crystal  symmetry  theory  result
F2H3N3Si2  Fdd2  r2SCAN  volume of the conventional unit cell (Z = 8) 868.8 Å³
AsGa2P  Pmn21  LDA  volume of the conventional unit cell 167.3 Å³; number of formula units Z 2
Be3P4Sb2  P-3m1  r2SCAN+rVV10  volume of the conventional unit cell 342.0 Å³; number of formula units Z 2
C4SbTi6  Cmcm  r2SCAN  volume of the conventional unit cell 550.0 Å³; number of atoms in the cell 44
MgIn  P4/mmm  r2SCAN  volume of the conventional unit cell 45.36 Å³; number of formula units Z 1
MgO3V  Cmcm  PET-OMat-S+D3(BJ) (machine-learned potential)  volume of the conventional unit cell (20 atoms) 285.0 Å³; volume per atom 14.25 Å³
Ba3Mg7Zn4  C2/m  r2SCAN  volume of the conventional unit cell (28 atoms) 756.0 Å³
MoPbSe4  I41/a  PET-OMat-S (machine-learned potential)  volume of the conventional unit cell 705.9 Å³; number of formula units Z 4